First-principles data

monoclinic Cu2GeS3 (space group Cc) / HISS / volume of the unit cell (Z = 4): 442.1 Å³ / volume per atom: 18.42 Å³
Ga3Al2P4Sb (space group R3m) / GFN1-xTB (tight binding) / volume of the unit cell (hexagonal axes): 692.8 Å³ / number of atoms in the cell: 30
Mg$_2$Ag$_2$CS (space group #99) / WC / volume of the unit cell (Z = 1): 105.8 Å³
Co$_6$MgAs$_4$ (space group #187) / r²SCAN / volume of the unit cell: 141.2 Å³ / number of formula units Z: 1
VTlRb$_2$Cl$_6$ (space group #11) / r2SCAN+U+rVV10 / volume of the unit cell (20 atoms): 589.6 Å³
ordered In$_{0.25}$Ga$_{0.75}$P (space group #156) / GGA-PBEsol / volume of the unit cell: 170.7 Å³ / number of atoms in the cell: 8 / volume per atom: 21.34 Å³
Bi$_2$SnHg (space group #59) / GGA-PBEsol / volume of the unit cell: 228.5 Å³ / number of atoms in the cell: 8
NaGaTe2 (space group I-42d) / r2SCAN+rVV10 / volume of the unit cell: 525.9 Å³ / number of atoms in the cell: 16 / volume per atom: 32.87 Å³
Cu$_7$O$_{20}$Te$_2$S$_2$ (space group #2) / r²SCAN / volume of the unit cell: 388.1 Å³ / number of atoms in the cell: 31
CdCa$_2$Se$_3$ (space group #71) / LDA / volume of the unit cell: 303.7 Å³ / number of atoms in the cell: 12
BiIr2AsS2 (space group P2_1) / PET-OMat-S (machine-learned potential) / volume of the unit cell: 221.3 Å³ / number of formula units Z: 2
Be2Cd2Se3Te (space group Pmm2) / GGA-PBE / volume of the unit cell: 195.2 Å³ / number of formula units Z: 1
Zn3Ge (space group I4/mmm) / PET-OMat-S (machine-learned potential) / volume of the unit cell: 130.8 Å³ / number of formula units Z: 2 / volume per atom: 16.35 Å³
Al$_5$MoTi$_2$ (space group #139) / LDA / volume of the unit cell (Z = 2): 238.0 Å³
Nb$_3$Ti$_3$C$_4$N$_2$ (space group #99) / GGA-PBEsol / volume of the unit cell: 123.9 Å³ / number of atoms in the cell: 12
Ti$_2$CS$_2$ (space group #139) / r2SCAN+rVV10 / volume of the unit cell (10 atoms): 177.1 Å³